Calculated properties

Task: estimate the r2SCAN+D3(BJ) result for a sheet of AgHS (Aem2) (1 layer).
Answer: height between the outermost atoms 4.386 Å, lattice constant a 5.910 Å and lattice constant b 5.919 Å

Q: What does HSE06 give for K2Co3ScF12 (C2/m)?
A: The calculated least direct gap is 1.34 eV.

Q: What does r2SCAN with spin–orbit coupling give for HgCdSe2 (Cm)?
A: The r2SCAN gap with the coupling is 0.09 eV.

Task: estimate the r²SCAN result for YPt3As (I4mm).
Answer: field gradient Vzz (Y) 3.78 ×10²¹ V/m², field gradient's asymmetry (Y) 0.00, field gradient Vzz (As) -4.91 ×10²¹ V/m², field gradient's asymmetry (As) 0.00, quadrupole coupling size (As) 37.0 MHz and highest NQR line (As) 18.5 MHz

Task: estimate the r²SCAN result for Ba2MgAg6In (C2/m).
Answer: quadrupole coupling size (Mg) 10.0 MHz, highest NQR line (Mg) 2.97 MHz, field gradient Vzz (In) 7.55 ×10²¹ V/m², field gradient's asymmetry (In) 0.05, quadrupole coupling size (In) 141 MHz and highest NQR line (In) 23.5 MHz

Q: What does r2SCAN+rVV10 with HSE06 band edges give for V_Hg in HgCd3Se4 (Pmn2_1) (at the defect's most favorable μ limit) (remark: further charges may be stable)?
A: The formation energy with Fermi level at valence band top (charge +4) is 2.41 eV, the formation energy with Fermi level at valence band top (charge +2) is 1.57 eV, the formation energy with Fermi level at valence band top (charge 0) is 2.12 eV, the formation energy with Fermi level at valence band top (charge -1) is 2.30 eV and the formation energy with Fermi level at valence band top (charge -2) is 2.95 eV.

Task: estimate the r²SCAN result for Sc3Zr2Ag3 (Immm).
Answer: reflectance (450 nm) 50 %, reflectance (550 nm) 52 %, reflectance (633 nm) 56 % and reflectance (650 nm) 58 %

Q: What does r²SCAN give for Ag2CdSiSe3Te (Cm) ((100) in-plane biaxial strain of +3%)?
A: The lowest optical phonon at the zone centre (negative if imaginary) is 27.53 cm⁻¹.

Q: What does HSE06 give for La3VO6 (Cmc2_1) (remark: the magnetic order is undecided)?
A: The largest atomic moment is 1.44 μB, the magnetisation is 0.15 T and the lead of parallel spins over the best other order is 0.0 meV per magnetic atom.

Task: estimate the r2SCAN+rVV10 result for CuC4N2H4Cl2 (C2/m).
Answer: mean on site force constant (Cu) 157 N/m, mean on site force constant (C) 823 N/m, mean on site force constant (N) 657 N/m, mean on site force constant (H) 235 N/m and mean on site force constant (Cl) 65 N/m

Task: estimate the r2SCAN+U shifted to the HSE06 gap result for K2InVF6 (P-1).
Answer: refractive index at long wavelengths 1.59, electronic permittivity 2.54, refractive index at 589 nm 1.62, birefringence at long wavelengths 0.024, birefringence at 589 nm 0.030 and Abbe number 30

Task: estimate the HSE06 result for Cs4KLiGa2F12 (R-3m).
Answer: calculated least direct gap 8.69 eV and calculated band gap with spin-orbit coupling 8.69 eV